First-principles data

formula  symmetry  case  theory  remark  result
carbon nitride imide (C2HN3)  -  T/K = 300  DFT (r2SCAN)  -  50% thermal conductivity accumulation frequency at 100 nm grain size 292 cm⁻¹
cubic Cu3 Nb1 Ni4 O12  Im-3, No. 204  -  r2SCAN+U  -  net magnetization 0.38 T; electron spin polarisation at εF 100 %
β-lithium beryllium silicate  -  electron carriers  r2SCAN + SOC  -  Seebeck coefficient S at T = 600 K and doping concentration 1e+18 cm⁻³ -510 uV/K; Seebeck coefficient S at T = 600 K and doping concentration 1e+19 cm⁻³ -314 uV/K; Seebeck coefficient S at T = 600 K and doping concentration 1e+20 cm⁻³ -137 uV/K
B20 cobalt monosilicide  -  P in an interstitial position  DFT (r2SCAN)  -  volume change on inserting one P atom 19.7 Å3; change in total cell magnetisation on addition of one phosphorus atom 0.00 μB
monoclinic Li2 Se3 Sn1  Cc, No. 9  -  HSE06+D3  -  calculated electronic band gap 2.32 eV
tetragonal Co2 Ge2 Zr1(100) surface  I4/mmm, No. 139  d_slab = 3.8 Å  HISS+SOC  -  calculated electronic band gap 0.00 eV
Rb4Sc3PuTe8  R-3m  -  r2SCAN+rVV10  -  Sc–Te nearest-neighbor distance 2.97 angstrom; Pu–Te nearest-neighbor distance 3.11 angstrom; Rb–Te nearest-neighbor distance 3.52 angstrom
hexagonal As1 Cu1 Sr1  P63/mmc, No. 194  T/K = 600  DFT (r2SCAN)  -  50% thermal conductivity accumulation frequency at 100 nm grain size 72 cm⁻¹; 90% thermal conductivity accumulation frequency at 100 nm grain size 133 cm⁻¹
orthorhombic Cu1 La2 Mg4 Rh1  Amm2, No. 38  -  DFT (r2SCAN)  -  elastic constant C44 20.9 GPa; elastic constant C55 32.8 GPa; elastic constant C66 47.1 GPa
monoclinic Ca3 Ir1 Zn1  P21/c, No. 14  -  DFT (r2SCAN)  -  electronic DOS at the Fermi energy 0.65 per eV per atom
Mg4GeS6  Cc  -  DFT (r2SCAN)  -  elastic constant C11 69.1 GPa; elastic constant C12 32.7 GPa; elastic constant C13 23.0 GPa; elastic constant C22 52.3 GPa; elastic constant C23 23.8 GPa; elastic constant C33 72.2 GPa
rhombohedral Al1 Bi1 Mg2 O6  R3, No. 146  -  vdW-DF2  doubtful: it includes the strain energy of another functional's geometry  enthalpy of formation -2.40 eV per atom
cubic Pd1 Pt1 Ti6  Pm-3, No. 200  -  SCAN  doubtful: it includes the strain energy of another functional's geometry  enthalpy of formation -0.65 eV per atom
orthorhombic Pd1 Sr1  Pnma, No. 62  -  DFT (r2SCAN)  -  mean atoms-in-molecules (AIM) basin volume for Sr 21.0 Å3; mean atoms-in-molecules (AIM) basin volume for Pd 33.4 Å3
Lu4Cu4Mn3FeSc4O20  P1  -  r2SCAN+U  -  enthalpy of formation -2.83 eV per atom
monoclinic sodium antimonite (NaSbO2)  C2/c, No. 15  -  DFT (r2SCAN)  -  enthalpy of formation -1.62 eV per atom
monoclinic Hg8 S6 Se1 Te1  Pm, No. 6  -  Stillinger-Weber (force field)  without LO-TO splitting  highest Γ-point phonon frequency 343 cm⁻¹
BaBiSe2F  P4/nmm  -  HSE06 with spin-orbit coupling  -  E_inv (HSE06, negative for inverted bands) 3.32 eV; HSE06 band gap including spin–orbit coupling 0.54 eV; HSE06 topological band gap 0.00 eV
monoclinic Cu1 Li4 O6 Te1  C2, No. 5  -  hybrid DFT (HSE06)  -  magnitude of the largest Cu magnetic moment within atomic spheres 0.75 μB
monoclinic O6 Os1 Rh1 Yb2  C2/m, No. 12  189Os Mössbauer spectroscopy  DFT (r2SCAN)  -  δ(Os) relative to the ¹⁸⁹Ir source 0.89 mm/s
monoclinic Al1 B3 N2 P2  Cm, No. 8  2D sheet, 1-layer slab  r2SCAN+D3(BJ)  doubtful  E_vac − E_CBM 3.49 eV
Cu2MgSn3S8  R-3m  -  DFT (r2SCAN)  -  position of the strongest infrared absorption band 227 cm⁻¹; intensity of the strongest IR band 1532 km/mol; IR intensity summed over all modes 4500 km/mol; max. polar LO freq. 364 cm⁻¹
rhombohedral Fe2 Ni7 Y3  R-3m, No. 166  -  DFT (r2SCAN)  -  ρλ along the worst axis 35.8 ×10⁻¹⁶ Ω m²
monoclinic C22H26CdN4O6  C2, No. 5  -  r2SCAN+rVV10  -  Cd-site Vzz 7.70 ×10²¹ V/m²; (Vxx − Vyy)/Vzz at the Cd site 0.41
rhombohedral Al1 C2 K1 O6  R-3, No. 148  T/K = 300  DFT (r2SCAN)  -  a-axis lattice thermal conductivity of a single 100 nm grain 5.6 W/m·K; κL along b in a single 100 nm grain 5.6 W/m·K; lattice thermal conductivity along the c axis within a single 100 nm grain 1.3 W/m·K
trigonal nickel gallium sulfide (NiGa2S4)  P-3m1, No. 164  -  r2SCAN+rVV10  -  maximum atomic magnetic moment μ_max 1.41 μB; net magnetization 0.00 T; energetic preference for ferromagnetism over the lowest-lying alternative ordering -10 meV per magnetic atom
rhombohedral Ag1 Cu1 Pt2  R-3m, No. 166  -  DFT (r2SCAN)  -  unscreened free-carrier plasma energy ħω_p 7.00 eV; minimum Drude plasma frequency over polarization directions 5.13 eV; lowest plasmon excitation energy 23.60 eV; plasmonic FOM (−Re ε/Im ε) at 633 nm 0.61; fraction of incident sunlight absorbed by an opaque specimen 30 %; T_vis of a 10 nm film 27 %
monoclinic As2 Co1 Mn2 Rh1  Pm, No. 6  -  DFT (r2SCAN)  -  Co–As nearest-neighbor distance 2.31 angstrom; Rh–As nearest-neighbor distance 2.43 angstrom; Mn–As nearest-neighbor distance 2.49 angstrom
tetragonal Au1 Fr5 O2 Te1  P4/mmm, No. 123  -  r2SCAN + SOC  -  r2SCAN gap with SOC 0.98 eV
orthorhombic Al5 As3 S3  Pmm2, No. 25  S on the Al site, position 1a, x/a = 0, y/b = 0, z/c = 0  DD-RSH-CAM  -  ε(+2/+1) − Ev 0.32 eV; Ec − ε(+2/+1) 2.35 eV; ε(+1/0) − Ev 0.92 eV; Ec − ε(+1/0) 1.75 eV; ε(0/-1) − Ev 1.51 eV; Ec − ε(0/-1) 1.16 eV
hexagonal Au1 Cu1 Ga2 O4(11-20) surface  P-6m2, No. 187  d_slab = 4.5 Å  hybrid DFT (HSE06)  -  calculated electronic band gap 1.56 eV
monoclinic Cd2 Cl4 I2 Mn1  C2/m, No. 12  -  rVV10  -  effective mass of electrons 0.45 mₑ